Computed values

* TiTaSn4 (I4/mcm, no. 140): r2SCAN meta-GGA unscreened plasma energy of free electrons 3.64 eV, least unscreened plasma energy over polarisations 3.30 eV, lowest plasmon 15.80 eV, sunlight absorbed by an opaque piece 44 %, daylight through a 10 nm film 25 %, width of hyperbolic range 0.00 eV
* SrZrSb2 (R3m, no. 160): r2SCAN+rVV10 unscreened plasma energy of free electrons 2.49 eV, least unscreened plasma energy over polarisations 2.05 eV, lowest plasmon 14.28 eV, sunlight absorbed by an opaque piece 59 %, daylight through a 10 nm film 46 %, width of hyperbolic range 0.00 eV
* Nb3Mo2Ru (P4/mmm): r2SCAN meta-GGA unscreened plasma energy of free electrons 5.66 eV, least unscreened plasma energy over polarisations 4.86 eV, lowest plasmon 11.29 eV, plasmonic quality −ε1/ε2 at 633 nm 0.16, sunlight absorbed by an opaque piece 34 %, daylight through a 10 nm film 13 %
* La2NiCu (Amm2, no. 38): r2SCAN meta-GGA unscreened plasma energy of free electrons 3.82 eV, least unscreened plasma energy over polarisations 3.37 eV, lowest plasmon 11.49 eV, plasmonic quality −ε1/ε2 at 633 nm 0.27, sunlight absorbed by an opaque piece 39 %, daylight through a 10 nm film 27 %
* HfTi2Pd (P4mm, no. 99): r2SCAN meta-GGA unscreened plasma energy of free electrons 4.02 eV, least unscreened plasma energy over polarisations 2.77 eV, lowest plasmon 13.38 eV, plasmonic quality −ε1/ε2 at 633 nm 0.41, sunlight absorbed by an opaque piece 38 %, daylight through a 10 nm film 27 %
* Sr3Pd20P6 (Fm-3m, no. 225): r2SCAN meta-GGA unscreened plasma energy of free electrons 2.71 eV, lowest plasmon 15.77 eV, plasmonic quality −ε1/ε2 at 633 nm 0.20, sunlight absorbed by an opaque piece 44 %, daylight through a 10 nm film 35 %, mean interband ε2 from 800 to 2500 nm 37
* ordered BaTe0.5Se1.5 (Immm, no. 71): r2SCAN+rVV10 unscreened plasma energy of free electrons 4.10 eV, least unscreened plasma energy over polarisations 0.16 eV, lowest plasmon 2.74 eV, interband onset 1.71 eV, width of clear window above plasmon 0.00 eV, sunlight absorbed by an opaque piece 59 %
* La2PtAu3Ge4 (P-4m2, no. 115): r2SCAN meta-GGA unscreened plasma energy of free electrons 4.40 eV, least unscreened plasma energy over polarisations 3.48 eV, lowest plasmon 13.13 eV, plasmonic quality −ε1/ε2 at 633 nm 0.08, sunlight absorbed by an opaque piece 42 %, daylight through a 10 nm film 26 %